DFT results

Calculations on rhombohedral CaNi$_{4}$O$_{8}$ (R$\bar{3}$m) with r2SCAN+U yield a volume of the conventional unit cell (hexagonal axes, 39 atoms) of 464.9 Å³.